Computed values

Crystal; Space group; Method; Remark; Mixing energy relative to KMg4Bi3 and KZn4Bi3 in the R-3m structure [meV atom⁻¹]
Bi3Zn2Mg2K; R-3m; DFT-PBEsol; doubtful: the cell and its end members may not have kept one structure; -20.51